First-principles data

Crystal & Symmetry & Functional & Remark & Result \\
\hline
MnFeAl & P4/nmm & PBEsol+SOC & other calculations of this phase find no net moment & magnetic moment 1.87 μB/formula unit \\
UCuPO & P4/nmm & HSE06 hybrid DFT & other calculations of this phase find no net moment & net moment 1.99 μB/formula unit \\
V₂Mo₁₃ & P1̄ & r2SCAN meta-GGA & - & net moment 0.00 μB/formula unit \\
La₁₂Co₆Pd & Im3̄ & r2SCAN meta-GGA & - & magnetic moment per formula unit 0.74 μB \\
Cu₂RhO₂F & P3̄m1 & r2SCAN meta-GGA & - & net magnetic moment 0.00 μB/formula unit \\
CdPSe₂S & C2/m & HSE06+D3 & - & magnetic moment 0.00 μB per formula unit \\
FeGe₁₅Te₈Se₈ & P1 & r2SCAN meta-GGA & - & net moment per formula unit 0.00 μB \\
LiAlTe2 & I-42d & r2SCAN+rVV10 & - & magnetic moment 0.00 μB per formula unit \\